r²SCAN run on As₂O₇Zn₂ (P2₁/c) finished: ρ_calc = 5.14 g/cc, energy relative to competing phases = 35 meV/atom, atomisation energy per atom = 4.04 eV per atom
r2SCAN+rVV10 run on a-In₀.₇₅Sn₀.₂₅O₁.₆₂₅ (remark: a learned potential made the glass) finished: volumetric mass density = 6.809 g/cc, Young's modulus E = 108.158 GPa, average number of nearest neighbors per cation = 5.692, average bond length = 2.134 angstrom, formation energy E_f = -1.767 eV per atom